Calculated properties

r2SCAN meta-GGA gives the La-Co-Al compound LaCoAl (No. 62) a distance to the convex hull of 140 meV/atom, an E_coh of 4.31 eV/atom, an electronic DOS g(EF) of 0.68 per eV per atom, a γ_band of 4.77 mJ/(mol K²) and a ρ of 6.44 g cm⁻³. r²SCAN+rVV10 predicts that Cu2SnSiTe4 (Fmm2) has a distance to the convex hull of 114 meV/atom, an E_coh of 3.36 eV/atom, an electronic DOS g(EF) of 0.015 per eV per atom, a γ_band of 0.32 mJ/(mol K²), a ρ of 5.74 g cm⁻³ and a formation energy E_f calculated with spin–orbit coupling (SOC) of -0.034 eV/atom. r2SCAN meta-GGA gives the La-Zn-Ga compound La3Zn3Ga2 (No. 63) a distance to the convex hull of 26 meV/atom, an E_coh of 3.27 eV/atom, an electronic DOS g(EF) of 0.60 per eV per atom, a γ_band of 11.28 mJ/(mol K²) and a ρ of 6.58 g cm⁻³. r2SCAN meta-GGA predicts that the Zr-Ag compound Zr3Ag4 (No. 139) has a distance to the convex hull of 9 meV/atom, an E_coh of 4.17 eV/atom, an electronic DOS g(EF) of 0.41 per eV per atom, a γ_band of 6.79 mJ/(mol K²) and a ρ of 8.57 g cm⁻³. r2SCAN meta-GGA predicts that strontium iridium arsenide (SrIrAs2) (No. 63) has a distance to the convex hull of 52 meV/atom, an E_coh of 4.48 eV/atom, an electronic DOS g(EF) of 0.40 per eV per atom, a γ_band of 3.76 mJ/(mol K²), a ρ of 8.33 g cm⁻³ and a formation energy E_f calculated with spin–orbit coupling (SOC) of -0.814 eV/atom. r2SCAN meta-GGA gives the Pd-Au-Bi compound Pd4Au3Bi2 (No. 12) a distance to the convex hull of 59 meV/atom, an E_coh of 3.61 eV/atom, an electronic DOS g(EF) of 0.40 per eV per atom, a γ_band of 8.46 mJ/(mol K²), a ρ of 14.52 g cm⁻³ and a formation energy E_f calculated with spin–orbit coupling (SOC) of -0.083 eV/atom. r2SCAN meta-GGA predicts that KNa4Cu3Cl12 (Im-3) has a distance to the convex hull of 54 meV/atom, an E_coh of 2.98 eV/atom, an electronic DOS g(EF) of 0.73 per eV per atom, a γ_band of 34.6 mJ/(mol K²) and a ρ of 2.61 g cm⁻³. r2SCAN meta-GGA gives the Y-Ni-In-Sn compound Y4Ni2InSn4 (No. 12) a distance to the convex hull of 13 meV/atom, an E_coh of 4.45 eV/atom, an electronic DOS g(EF) of 0.39 per eV per atom, a γ_band of 10.0 mJ/(mol K²), a ρ of 6.93 g cm⁻³ and a formation energy E_f calculated with spin–orbit coupling (SOC) of -0.706 eV/atom. r2SCAN meta-GGA predicts that the Sc-Zn-In compound Sc2ZnIn (No. 123) has a distance to the convex hull of 35 meV/atom, an E_coh of 3.43 eV/atom, an electronic DOS g(EF) of 0.78 per eV per atom, a γ_band of 7.32 mJ/(mol K²) and a ρ of 5.47 g cm⁻³. r²SCAN+U+rVV10 gives Hg3FeO2F6 (R-3m) a distance to the convex hull of 65 meV/atom, an electronic DOS g(EF) of 0.38 per eV per atom, a γ_band of 10.9 mJ/(mol K²), a ρ of 8.17 g cm⁻³ and a formation energy E_f calculated with spin–orbit coupling (SOC) of -1.562 eV/atom. r2SCAN meta-GGA gives cesium barium cerium oxide (Cs3Ba2CeO6) (No. 12) a distance to the convex hull of 47 meV/atom, an E_coh of 4.60 eV/atom, an electronic DOS g(EF) of 0.78 per eV per atom, a γ_band of 22.2 mJ/(mol K²) and a ρ of 5.67 g cm⁻³. r2SCAN meta-GGA gives the Zr-Mn compound Zr3Mn (No. 71) a distance to the convex hull of 107 meV/atom, an E_coh of 5.03 eV/atom, an electronic DOS g(EF) of 0.97 per eV per atom, a γ_band of 9.12 mJ/(mol K²) and a ρ of 6.38 g cm⁻³. r2SCAN meta-GGA gives Sc2Cr4Co3C3 (C2/c) a distance to the convex hull of 75 meV/atom, an E_coh of 5.10 eV/atom, an electronic DOS g(EF) of 0.68 per eV per atom, a γ_band of 19.1 mJ/(mol K²) and a ρ of 6.12 g cm⁻³. r²SCAN+U+rVV10 gives copper ruthenium oxide (CuRuO4) (No. 88) a distance to the convex hull of 153 meV/atom, an electronic DOS g(EF) of 0.33 per eV per atom, a γ_band of 4.74 mJ/(mol K²) and a ρ of 5.56 g cm⁻³. r2SCAN meta-GGA predicts that calcium silver tin sulfide (CaAgSn2S4) (No. 10) has a distance to the convex hull of 96 meV/atom, an E_coh of 3.74 eV/atom, an electronic DOS g(EF) of 0.23 per eV per atom, a γ_band of 4.24 mJ/(mol K²), a ρ of 4.75 g cm⁻³ and a formation energy E_f calculated with spin–orbit coupling (SOC) of -0.819 eV/atom. r2SCAN meta-GGA gives lanthanum iridium phosphide (LaIr2P2) (No. 129) a distance to the convex hull of 19 meV/atom, an E_coh of 6.12 eV/atom, an electronic DOS g(EF) of 0.37 per eV per atom, a γ_band of 4.35 mJ/(mol K²), a ρ of 11.43 g cm⁻³ and a formation energy E_f calculated with spin–orbit coupling (SOC) of -1.121 eV/atom.